CaMg2Pb in P4/mmm by GGA-PBEsol → unit-cell volume (4 atoms) 108.5 Å³
Al3P2Sb in P3m1 by GGA-PBEsol → unit-cell volume 138.9 Å³, number of formula units Z 1